Calculated properties

According to r2SCAN, Al4Ni3Rh (space group P4/mmm, No. 123) has a cell volume V (Z = 1) of 97.09 Å³. At the PBE level, AsGaInP (space group P3m1, No. 156) shows a cell volume V of 100.5 Å³ and a number of formula units Z of 1. At the PBEsol level, BeO (space group P42/mnm) shows a cell volume V (8 atoms) of 57.27 Å³. At the PBEsol level, Ge2SiTa3Zr3 (space group P-6, No. 174) shows a cell volume V (Z = 1) of 161.2 Å³.